DFT results

NbIrAl (No. 63)
functional: r²SCAN
volume of the unit cell (Z = 8): 370.1 Å³

Cs₂PbI₆ (No. 225)
functional: r2SCAN+rVV10
volume of the unit cell: 1596 Å³
number of atoms in the cell: 36
volume per atom: 44.33 Å³

Ba₂Cu₂HfSe₄S (No. 8)
functional: SOGGA
volume of the unit cell: 461.9 Å³
number of atoms in the cell: 20

CaSnBi₂O₈ (No. 65)
functional: r²SCAN
volume of the unit cell (Z = 2): 327.8 Å³
volume per atom: 13.66 Å³

TaNb₂W₅ (No. 65)
functional: r²SCAN
volume of the unit cell: 530.5 Å³
number of formula units Z: 4

Dy₃Rh₇Si₄ (No. 12)
functional: r²SCAN
volume of the unit cell (28 atoms): 449.1 Å³

Pb₂TiZrO₆ (No. 107)
functional: MACE-MPA-0 (machine-learned potential)
volume of the unit cell: 283.7 Å³
number of formula units Z: 2

filled skutterudite CeFe₄P₁₂
functional: r²SCAN
volume of the unit cell: 467.5 Å³
number of atoms in the cell: 34

SrZnSi₃ (No. 107)
functional: PET-MAD-S 1.6 (machine-learned potential)
volume of the unit cell (Z = 2): 190.5 Å³

GeSb2SeTe3 (Imm2)
functional: GGA-PBE
volume of the unit cell (14 atoms): 445.0 Å³
volume per atom: 31.79 Å³

RbTaNb₂O₈ (No. 13)
functional: r2SCAN+rVV10
volume of the unit cell: 337.7 Å³
number of formula units Z: 2
volume per atom: 14.07 Å³

Hf₅RhRu₄ (No. 123)
functional: r²SCAN
volume of the unit cell (10 atoms): 168.2 Å³
volume per atom: 16.82 Å³

Ca3As2 (P-3m1)
functional: PET-MAD-S 1.6 (machine-learned potential)
remark: doubtful: it relaxed to a cell whose proportions differ from the given one's by over 8%
volume of the unit cell (5 atoms): 142.5 Å³
volume per atom: 28.50 Å³

YScAl₂N₄ (No. 119)
functional: PET-MAD-S 1.6 (machine-learned potential)
volume of the unit cell: 175.2 Å³
number of atoms in the cell: 16

Y₄O₄IBr₃ (No. 8)
functional: MACE-MPA-0+D3(BJ) (machine-learned potential)
volume of the unit cell: 523.2 Å³
number of formula units Z: 2

Eu(H₂PO₄)₂ (No. 1)
functional: r2SCAN+rVV10
volume of the unit cell (Z = 2): 313.8 Å³